Task: estimate the HSE06 with spin–orbit coupling result for monoclinic barium silver bismuth selenide BaAgBiSe₃ in P2₁/m.
Answer: Seebeck coefficient α (undoped, direction of maximum σ, T = 600 K) -471 μV K⁻¹, Seebeck coefficient α (undoped, direction of maximum σ, T = 900 K) -348 μV K⁻¹, Seebeck coeff. (intrinsic, 2nd most conductive direction, 600 K) -805 μV K⁻¹, Seebeck coeff. (intrinsic, 2nd most conductive direction, 900 K) -559 μV K⁻¹, zero-doping Seebeck coefficient at 600 K in the third most conductive principal direction -543 μV K⁻¹ and zero-doping Seebeck coefficient at 900 K in the third most conductive principal direction -22 μV K⁻¹